DFT results

crystal; symmetry; theory; cell volume [Å³]; number of formula units Z; volume per atom [Å³]
trigonal Al3 Au2; P3̄m1; GGA-PBEsol; 87.84; 1; 17.57